Simulation summary

[r²SCAN+U] Ni2O5P (I41/amd, No. 141): net magnetic moment = 0.38 μB/atom
[r²SCAN+rVV10] a-Ge44S31Se7Te18 (remark: a learned potential made the glass): density = 4.302 g/cm³, Young's modulus = 27.678 GPa, mean coordination = 2.847, mean bond length = 2.447 Å, formation energy = -0.118 eV/atom
[r2SCAN] sillimanite (Al2O5Si) (Pnma, No. 62): electronic permittivity by r2SCAN = 2.74
[r2SCAN] Cr4InMgSe8 (F-43m, No. 216): vibrational free energy (50 K) = 31 meV/atom, vibrational free energy (100 K) = 27 meV/atom, vibrational free energy (200 K) = 9 meV/atom, vibrational free energy (298 K) = -21 meV/atom, vibrational free energy (600 K) = -154 meV/atom, vibrational free energy (1000 K) = -391 meV/atom
[r2SCAN] CoPd3 (Pm-3m, No. 221): interband ε2 (3 eV) = 12, interband ε2 (5 eV) = 5.1
[r²SCAN+rVV10 with HSE06 band edges] cubic Sc4C3(100) covered by cubic AuZn(100) (remark: this method failed a lab check: a barrier's change between two metals on one substrate): electron barrier = 0.60 eV, hole barrier = 0.37 eV
[r²SCAN+rVV10] GaOSr3 (Pm-3m, No. 221): states at the Fermi level = 0.43 per eV per atom
[r2SCAN] wurtz-stannite Ag2CdGeS4: isochoric specific heat at 298 K = 0.347 J/(g K)
[PBEsol] InTe4Zr2 (P2/m, No. 10): volume = 31.8 Å³/atom
[r²SCAN+rVV10] AuCsCu2S2 (C2/m, No. 12): formation energy = -0.58 eV/atom
[r²SCAN+rVV10] Se4TbU (C2/m, No. 12): electron mass within layers = 5.7 m_e, electron density of states mass = 6.7 m_e, effective density of conduction states at 300 K = 4.4e+20 per cm³, distance to the next conduction band of its spin = 0.02 eV, hole mass = 1.1 m_e, hole mass within layers = 0.83 m_e
[r2SCAN] K3Ag(SO4)2 (P-3m1): energy above hull = 19 meV/atom, cohesive energy = 4.20 eV/atom, density = 3.32 g/cm³